{"compound": "NiZrSnS3", "space_group": "Cmcm", "method": "r2SCAN+rVV10", "energy above the ground-state hull [meV per atom]": 75, "cohesive energy Ec [eV/atom]": 4.99, "total DOS at the Fermi energy [per eV per atom]": 0.06, "band-structure Sommerfeld coefficient γ_band [mJ/(mol K²)]": 0.90, "ρ_calc [g cm⁻³]": 5.19, "ΔHf (incl. SOC) [eV/atom]": -1.052}
{"compound": "La2Ir7", "space_group": "P63/mmc", "method": "r2SCAN", "energy above the ground-state hull [meV per atom]": 19, "cohesive energy Ec [eV/atom]": 6.92, "total DOS at the Fermi energy [per eV per atom]": 0.85, "band-structure Sommerfeld coefficient γ_band [mJ/(mol K²)]": 18.00, "ρ_calc [g cm⁻³]": 16.38, "ΔHf (incl. SOC) [eV/atom]": -0.510}
{"compound": "ScMg2Zn9", "space_group": "R-3m", "method": "r2SCAN", "energy above the ground-state hull [meV per atom]": 15, "cohesive energy Ec [eV/atom]": 1.93, "total DOS at the Fermi energy [per eV per atom]": 0.36, "band-structure Sommerfeld coefficient γ_band [mJ/(mol K²)]": 10.1, "ρ_calc [g cm⁻³]": 5.99}
{"compound": "MoCrNiRh", "space_group": "Pmmm", "method": "r2SCAN", "energy above the ground-state hull [meV per atom]": 97, "cohesive energy Ec [eV/atom]": 4.82, "total DOS at the Fermi energy [per eV per atom]": 0.68, "band-structure Sommerfeld coefficient γ_band [mJ/(mol K²)]": 6.44, "ρ_calc [g cm⁻³]": 9.85}
{"compound": "Zr6SnSb", "space_group": "Amm2", "method": "r2SCAN", "energy above the ground-state hull [meV per atom]": 55, "cohesive energy Ec [eV/atom]": 5.44, "total DOS at the Fermi energy [per eV per atom]": 0.67, "band-structure Sommerfeld coefficient γ_band [mJ/(mol K²)]": 12.64, "ρ_calc [g cm⁻³]": 7.35, "ΔHf (incl. SOC) [eV/atom]": -0.444}
{"compound": "MgAg4Ga3", "space_group": "C2/m", "method": "r2SCAN", "energy above the ground-state hull [meV per atom]": 61, "cohesive energy Ec [eV/atom]": 2.72, "total DOS at the Fermi energy [per eV per atom]": 0.28, "band-structure Sommerfeld coefficient γ_band [mJ/(mol K²)]": 5.28, "ρ_calc [g cm⁻³]": 8.03}
{"compound": "PdCuAuGa", "space_group": "Pmmm", "method": "r2SCAN", "energy above the ground-state hull [meV per atom]": 69, "cohesive energy Ec [eV/atom]": 3.85, "total DOS at the Fermi energy [per eV per atom]": 0.43, "band-structure Sommerfeld coefficient γ_band [mJ/(mol K²)]": 4.04, "ρ_calc [g cm⁻³]": 12.45, "ΔHf (incl. SOC) [eV/atom]": -0.295}
{"compound": "Sc4MgPtCu2", "space_group": "R-3m", "method": "r2SCAN", "energy above the ground-state hull [meV per atom]": 54, "cohesive energy Ec [eV/atom]": 4.39, "total DOS at the Fermi energy [per eV per atom]": 0.67, "band-structure Sommerfeld coefficient γ_band [mJ/(mol K²)]": 12.56, "ρ_calc [g cm⁻³]": 5.90, "ΔHf (incl. SOC) [eV/atom]": -0.476}
{"compound": "PdSb2O6", "space_group": "P321", "method": "r2SCAN", "energy above the ground-state hull [meV per atom]": 90, "cohesive energy Ec [eV/atom]": 4.06, "total DOS at the Fermi energy [per eV per atom]": 0.14, "band-structure Sommerfeld coefficient γ_band [mJ/(mol K²)]": 2.88, "ρ_calc [g cm⁻³]": 7.11, "ΔHf (incl. SOC) [eV/atom]": -1.134}
{"compound": "Zr2W4Al3C3", "space_group": "C2/c", "method": "r2SCAN", "energy above the ground-state hull [meV per atom]": 29, "cohesive energy Ec [eV/atom]": 6.82, "total DOS at the Fermi energy [per eV per atom]": 0.45, "band-structure Sommerfeld coefficient γ_band [mJ/(mol K²)]": 12.7, "ρ_calc [g cm⁻³]": 10.13, "ΔHf (incl. SOC) [eV/atom]": -0.397}
{"compound": "Sc4SbAsTe2", "space_group": "P2/m", "method": "r2SCAN", "energy above the ground-state hull [meV per atom]": 48, "cohesive energy Ec [eV/atom]": 4.62, "total DOS at the Fermi energy [per eV per atom]": 0.52, "band-structure Sommerfeld coefficient γ_band [mJ/(mol K²)]": 9.76, "ρ_calc [g cm⁻³]": 5.40, "ΔHf (incl. SOC) [eV/atom]": -1.356}
{"compound": "V2Ni9As", "space_group": "P4/mmm", "method": "r2SCAN", "energy above the ground-state hull [meV per atom]": 52, "cohesive energy Ec [eV/atom]": 4.67, "total DOS at the Fermi energy [per eV per atom]": 0.80, "band-structure Sommerfeld coefficient γ_band [mJ/(mol K²)]": 22.6, "ρ_calc [g cm⁻³]": 8.84}
{"compound": "HfCuAuAl", "space_group": "F-43m", "method": "r2SCAN", "energy above the ground-state hull [meV per atom]": 76, "cohesive energy Ec [eV/atom]": 4.73, "total DOS at the Fermi energy [per eV per atom]": 0.28, "band-structure Sommerfeld coefficient γ_band [mJ/(mol K²)]": 2.68, "ρ_calc [g cm⁻³]": 11.85, "ΔHf (incl. SOC) [eV/atom]": -0.439}
{"compound": "YSi (yttrium monosilicide)", "space_group": "Pnma", "method": "r2SCAN", "energy above the ground-state hull [meV per atom]": 0.0, "cohesive energy Ec [eV/atom]": 5.30, "total DOS at the Fermi energy [per eV per atom]": 0.45, "band-structure Sommerfeld coefficient γ_band [mJ/(mol K²)]": 2.14, "ρ_calc [g cm⁻³]": 4.47, "lab value": "YSi (BCr type, Cmcm): density 4.54 g/cm³"}
{"compound": "In4Ga5", "space_group": "I4/mmm", "method": "r2SCAN", "energy above the ground-state hull [meV per atom]": 105, "cohesive energy Ec [eV/atom]": 2.54, "total DOS at the Fermi energy [per eV per atom]": 0.35, "band-structure Sommerfeld coefficient γ_band [mJ/(mol K²)]": 7.47, "ρ_calc [g cm⁻³]": 6.87}
{"compound": "La2Au6Si3", "space_group": "P-62m", "method": "r2SCAN", "energy above the ground-state hull [meV per atom]": 0.0, "cohesive energy Ec [eV/atom]": 4.50, "total DOS at the Fermi energy [per eV per atom]": 0.41, "band-structure Sommerfeld coefficient γ_band [mJ/(mol K²)]": 10.6, "ρ_calc [g cm⁻³]": 11.33, "ΔHf (incl. SOC) [eV/atom]": -0.667}